| Crystal | Symmetry | System | Functional | Result |
|---|---|---|---|---|
| rhombohedral Ga<sub>3</sub>Se<sub>4</sub> | R-3m | - | r2SCAN-L | calculated E<sub>gap</sub> 0.00 eV |
| monoclinic HfNF | P2<sub>1</sub>/c | evaluated at temperature T = 300 K | r2SCAN | κ<sub>L</sub> 6.1 W/m·K; lattice thermal conductivity κ<sub>l</sub> in the absence of isotopic disorder 6.1 W/m·K; lattice thermal conductivity including grain-boundary scattering (100 nm grains) 5.0 W/m·K; lattice thermal diffusivity 2.3 mm²/s; C<sub>V</sub> per unit volume 2.61 MJ/(m³ K); heat-capacity-weighted anharmonic linewidth (% of frequency) 2.5 |
| trigonal KCaHoBr<sub>6</sub> | P-31c | - | r2SCAN+rVV10 shifted to the HSE06 gap | refractive index perpendicular to the c axis at 589 nm 1.78; index of refraction for c-polarized light (589 nm) 1.76 |
| monoclinic CaZnGe<sub>2</sub>O<sub>6</sub> | C2/c | - | r2SCAN | vibrational free energy at 50 K 71 meV/atom; vibrational free energy at 100 K 69 meV/atom; vibrational free energy at 200 K 60 meV/atom; vibrational free energy at 298 K 43 meV/atom; vibrational free energy at 600 K -43 meV/atom; vibrational free energy at 1000 K -211 meV/atom |
| tetragonal Nb<sub>5</sub>Pd<sub>4</sub>Au | P4/mmm | - | r2SCAN | shear modulus 75.7 GPa; E-modulus 202 GPa; Poisson coefficient 0.33; density ρ 11.1 g/cm3; bulk modulus (K) 202 GPa; universal anisotropy 2.7 |
| Al3TcO6 | P2/c | - | r2SCAN | magnetization M 0.00 μ_B/atom |
| Pd2AuSe3 | P-3m1 | - | r2SCAN | imaginary part of the interband dielectric function at 0.5 eV 35; imaginary part of the interband dielectric function at 0.75 eV 33; imaginary part of the interband dielectric function at 1 eV 27; imaginary part of the interband dielectric function at 1.25 eV 28; imaginary part of the interband dielectric function at 1.5 eV 32; imaginary part of the interband dielectric function at 2 eV 29 |
| Ba3PtAl10O20 | C2/m | holes | r2SCAN + spin-orbit coupling | Seebeck coefficient at room temperature and a carrier concentration of 1e+18 cm⁻³ 677 uV/K; Seebeck coefficient at room temperature and a carrier concentration of 1e+19 cm⁻³ 479 uV/K; Seebeck coefficient at room temperature and a carrier concentration of 1e+20 cm⁻³ 279 uV/K; Seebeck coefficient at room temperature and a carrier concentration of 1e+21 cm⁻³ 64 uV/K |